Computed values

Formula	Symmetry	Case	Functional	Remark	Result	measured
CuBiOTe	P4/nmm	[100] axis strained uniaxially by -1.5%	r2SCAN meta-GGA	-	lowest optical-branch frequency at the BZ center (negative for an imaginary mode) 33.82 cm⁻¹	-
CdZn2S2Se	C222	+0.5% biaxial strain in the (001) plane	r2SCAN meta-GGA	-	lowest optical-branch frequency at the BZ center (negative for an imaginary mode) 29.00 cm⁻¹	-
Mg4TaNbN6	Cm	+0.8% biaxial strain in the (100) plane	r2SCAN meta-GGA	-	lowest optical-branch frequency at the BZ center (negative for an imaginary mode) 153.8 cm⁻¹; direction-averaged optical dielectric constant 5.059; direction-averaged n(0) 2.249	-
Ga3Al2PAs4	R3m	on the lattice of In3Al2PAs4	DFT (PBEsol)	-	lowest optical-branch frequency at the BZ center (negative for an imaginary mode) 46.08 cm⁻¹	-
La4AlGa3	Cm	-2% biaxial strain in the (001) plane	CHGNet 0.3.0 (machine-learned potential)	doubtful: it relaxed to a cell whose proportions differ from the given one's by over 8%	lowest optical-branch frequency at the BZ center (negative for an imaginary mode) 34.68 cm⁻¹	-
HgAl4As4S	R3m	-	MACE-MPA-0 (machine-learned potential)	-	lowest optical-branch frequency at the BZ center (negative for an imaginary mode) 22.49 cm⁻¹	-
BaSiO3	R-3m	[1-100] axis strained uniaxially by -1.5%	r2SCAN meta-GGA	-	lowest optical-branch frequency at the BZ center (negative for an imaginary mode) 111.8 cm⁻¹; direction-averaged optical dielectric constant 3.669; direction-averaged n(0) 1.915	unstrained BaSiO3 (P212121): refractive index = 1.67
MgGeP2	P-4m2	-	DFT (PBEsol)	-	lowest optical-branch frequency at the BZ center (negative for an imaginary mode) 91.05 cm⁻¹; lattice thermal conductivity at 300 K, averaged over x, y and z 22.68 W m-1 K-1; phonon thermal conductivity perpendicular to the c-axis at 300 K 26.54 W m-1 K-1; κ_L,c(300 K) 14.95 W m-1 K-1; lattice thermal conductivity (κ_xx + κ_yy + κ_zz)/3 at 300 K with one isotope per element 23.89 W m-1 K-1	-
ordered GeS1.75Te0.25	R3m	-	DFT (PBEsol)	-	lowest optical-branch frequency at the BZ center (negative for an imaginary mode) 56.29 cm⁻¹	-
YFe2Si2	I4/mmm	-	DFT-LDA	-	lowest optical-branch frequency at the BZ center (negative for an imaginary mode) 169.4 cm⁻¹	-
Fe4Co3MnB4	Amm2	-	PET-OMat-S (machine-learned potential)	-	lowest optical-branch frequency at the BZ center (negative for an imaginary mode) 159.6 cm⁻¹	-
AcSCl	F-43m	-	BEEF-vdW	-	lowest optical-branch frequency at the BZ center (negative for an imaginary mode) 143.4 cm⁻¹	-
MgScIrPt	P4mm	-	DFT (PBEsol)	-	lowest optical-branch frequency at the BZ center (negative for an imaginary mode) 113.8 cm⁻¹; phonon resistivity ρ_ph perpendicular to c at T = 300 K 15.76 micro-ohm cm; phonon-induced electrical resistivity in the c direction at 300 K 7.570 micro-ohm cm; λ 0.098; electronic mean free path ℓ at 300 K 25.87 nm	-
CdCu2GeTeSe3	Cm	on the lattice of MgCu2GeTeSe3	PET-OMat-S+D3(BJ) (machine-learned potential)	-	lowest optical-branch frequency at the BZ center (negative for an imaginary mode) 26.49 cm⁻¹	-
LuSi	Cmcm	-	PET-MAD-S 1.6 (machine-learned potential)	-	lowest optical-branch frequency at the BZ center (negative for an imaginary mode) 106.7 cm⁻¹	-
CdSc2S4	P-42m	-	HSE06 hybrid DFT	-	lowest optical-branch frequency at the BZ center (negative for an imaginary mode) 73.73 cm⁻¹	-
Cs3H2F	Immm	at 1.5 GPa	DFT (PBEsol)	-	lowest optical-branch frequency at the BZ center (negative for an imaginary mode) 44.50 cm⁻¹	-
NbTa2C2	R-3m	-	MACE-MPA-0 (machine-learned potential)	-	lowest optical-branch frequency at the BZ center (negative for an imaginary mode) 97.31 cm⁻¹	-
BS	Fmm2	-	r²SCAN+D3(BJ)	-	lowest optical-branch frequency at the BZ center (negative for an imaginary mode) 199.7 cm⁻¹	-
NaAgCdPbO4	I-4	-	r2SCAN meta-GGA	-	lowest optical-branch frequency at the BZ center (negative for an imaginary mode) 36.70 cm⁻¹	-
CsAlSeS	Ama2	-	DFT (PBEsol)	-	lowest optical-branch frequency at the BZ center (negative for an imaginary mode) 28.25 cm⁻¹; direction-averaged optical dielectric constant 3.540; direction-averaged n(0) 1.881	-
CSi3	P-6m2	(0001)-plane biaxial strain: +2.25%, cell clamped out of plane	HSE06 hybrid DFT	-	lowest optical-branch frequency at the BZ center (negative for an imaginary mode) 90.70 cm⁻¹	-
CaAu2Ag2	I4/mmm	-	DFT (PBEsol)	-	lowest optical-branch frequency at the BZ center (negative for an imaginary mode) 66.46 cm⁻¹	-
Tl2CaF4	I4/mmm	-	HSEsol	-	lowest optical-branch frequency at the BZ center (negative for an imaginary mode) -48.49 cm⁻¹	-